## ZrSnF6 [Cmme]
r2SCAN+rVV10 results
cell volume: 440.6 Å³
number of formula units Z: 4

## θ-TaN [P-6m2]
hybrid DFT (HSE06) results
cell volume (2 atoms): 21.34 Å³

## intermetallic Al3Cu [Pm-3m]
DFT-PBEsol results
cell volume: 59.05 Å³
number of atoms in the cell: 4

## FeSi2 [C2/m]
HISS results
cell volume: 139.2 Å³
number of formula units Z: 4

## Y2NO [C2/m]
DFT-PBEsol results
cell volume: 110.9 Å³
number of atoms in the cell: 8

## sodium magnesium antimonide (NaMgSb) [P4/nmm]
DFT-PBEsol results
cell volume (6 atoms): 162.4 Å³

## ZrPtGe2Si2 [C2]
r2SCAN+rVV10 results
cell volume: 196.5 Å³
number of formula units Z: 2

## hexagonal close-packed Re
DFT-PBE results
cell volume: 29.87 Å³
number of atoms in the cell: 2

## magnesium platinum gallium germanide (Mg3PtGa3Ge2) [P-62m]
PET-MAD-S 1.6 (machine-learned potential) results
cell volume: 159.6 Å³
number of formula units Z: 1

## Ni5AuSn6 [R-3]
DFT-PBEsol results
cell volume (hexagonal axes): 634.3 Å³
number of formula units Z: 3

## Li3AsSe3S [Cm]
DFT (r2SCAN) results
cell volume: 367.8 Å³
number of atoms in the cell: 16

## Zr2H3Se [P63/mmc]
DFT (r2SCAN) results
cell volume: 136.3 Å³
number of formula units Z: 2

## RhAg8 [I4/mmm]
DFT (r2SCAN) results
cell volume (Z = 2): 302.8 Å³

## Cs2Na3H5 [C2/m]
optB86b-vdW results
cell volume: 405.8 Å³
number of formula units Z: 2

## titanium nickel silicide (TiNiSi2) [P4/mmm]
DFT (LDA) results
cell volume (Z = 1): 48.77 Å³

## intermetallic TaMo4 [I4/mmm]
rev-vdW-DF2 results
cell volume (Z = 2): 160.2 Å³